Calculated properties

Ca2Ge7O16 in P-4b2, #117, vanadium dopant on a Ge site, Wyckoff site 4g, x = 0.37, y = 0.87, z = 0; r2SCAN with HSE06 band edges; emission width at 300 K (electron capture at charge +1) 0.66 eV
zinc-blende GeSi in F-43m, Co on Si's site; r2SCAN with HSE06 band edges; emission width at 300 K (electron capture at charge 0) 0.22 eV
Bi3In5S12 in C2/m, #12, S self-interstitial (S_i); r2SCAN with HSE06 band edges (remark: further charges may be stable); emission width at 300 K (electron capture at charge +1) 0.28 eV
Ba2LaTaO6 in C2/m, #12, N dopant on an O site (N_O), 8j site at (0.04, 0.27, 0.31); r2SCAN with HSE06 band edges (remark: further charges may be stable); emission width at 300 K (electron capture at charge 0) 0.69 eV
ordered In0.5Ga1.5O3 in P-1, #2, Mg dopant on a Ga site (Mg_Ga), site multiplicity 2, Wyckoff letter i, coordinates 0.42, 0.69, 0.82; r2SCAN with HSE06 band edges; emission width at 300 K (electron capture at charge 0) 0.63 eV
wolframite-type ScTaO4 in P2/c, interstitial Sc; r2SCAN with HSE06 band edges; emission width at 300 K (hole capture at charge +2) 0.53 eV
ordered PbZr0.75Ti0.25O3 in Cm, #8, O vacancy (V_O), 2a position with (x, y, z) = (0.2, 0, 0.1); r2SCAN with HSE06 band edges (remark: further charges may be stable; The perfect crystal gains by a distortion that a defect or a carrier set off in another calculation, so it is probably unstable at 0 K, and these numbers are for the undistorted form); emission width at 300 K (hole capture at charge 0) 0.50 eV
ordered Ba0.5Ca0.5Ga2O4 in Imm2, #44, Ga-on-Ca antisite defect (Ga_Ca); r2SCAN with HSE06 band edges; emission width at 300 K (hole capture at charge -1) 0.63 eV
BaCuSF in P4/nmm, #129, F vacancy (V_F); r2SCAN with HSE06 band edges; emission width at 300 K (hole capture at charge 0) 0.44 eV
ordered MgTe0.25Se0.75 in R3m, #160, Tb dopant on a Mg site (Tb_Mg), 3a position with (x, y, z) = (0, 0, 0.49); r2SCAN+rVV10 with HSE06 band edges (remark: further charges may be stable); emission width at 300 K (hole capture at charge 0) 0.50 eV
ordered Cd0.75Zn0.25Te in I-42m, #121, Te-on-Cd antisite defect (Te_Cd), 4d site at (0, 0.5, 0.25); r2SCAN+rVV10 with HSE06 band edges; emission width at 300 K (electron capture at charge +1) 0.35 eV
Mg2GeO4 in Imma, #74, O vacancy (V_O), site multiplicity 8, Wyckoff letter i, coordinates 0.22, 0.25, 0.0; r2SCAN with HSE06 band edges; emission width at 300 K (hole capture at charge +1) 0.74 eV
Zr3O3N2 in Cmcm, #63, Cl dopant on an O site (Cl_O), 8f site, fractional coordinates 0, 0.04, 0.12; r2SCAN with HSE06 band edges; emission width at 300 K (hole capture at charge 0) 0.58 eV
ordered Mg0.5Zn0.5S in Pmc21, #26, Li dopant on a Mg site (Li_Mg); r2SCAN with HSE06 band edges; emission width at 300 K (electron capture at charge 0) 0.46 eV
LiMg2RuH7 in P63/mmc, #194, Li self-interstitial (Li_i); r2SCAN with HSE06 band edges; emission width at 300 K (hole capture at charge 0) 0.52 eV
Ba3Te2O9 in P63/mmc, F on O's site, site 12k at 0.16 0.33 0.09; r2SCAN with HSE06 band edges; emission width at 300 K (hole capture at charge -1) 0.65 eV
Li4UO5 in I4/m, #87, N dopant on an O site (N_O), at (0, 0, 0.5) on the 2b Wyckoff position; r2SCAN with HSE06 band edges; emission width at 300 K (electron capture at charge 0) 0.58 eV
LiMg2InSe4 in Pmn21, #31, N dopant on a Se site (N_Se), 2a position with (x, y, z) = (0, 0.83, 0.12); r2SCAN+rVV10 with HSE06 band edges; emission width at 300 K (electron capture at charge 0) 0.43 eV
BaAl2O(BO3)2 in R32, F on O's site, site 3b at 0 0 0.5; r2SCAN with HSE06 band edges; emission width at 300 K (hole capture at charge -1) 0.89 eV
Dy(IO3)3 in P21/c, Ca on Dy's site; r2SCAN with HSE06 band edges; emission width at 300 K (electron capture at charge 0) 0.75 eV
CaZnO2 in Pna21, #33, N dopant on an O site (N_O), 4a position with (x, y, z) = (0.1, 0.14, 0.45); r2SCAN with HSE06 band edges; emission width at 300 K (hole capture at charge -1) 0.54 eV
SrB2O4 in Pbcn, #60, Sm dopant on a Sr site (Sm_Sr); r2SCAN with HSE06 band edges; emission width at 300 K (hole capture at charge 0) 1.17 eV
K3NbSe4 in Pnma, #62, Mo dopant on a Nb site (Mo_Nb); r2SCAN+rVV10 with HSE06 band edges; emission width at 300 K (electron capture at charge +1) 0.35 eV
cubic Sc2O3 in Ia-3, interstitial Sc; r2SCAN with HSE06 band edges; emission width at 300 K (hole capture at charge +2) 0.62 eV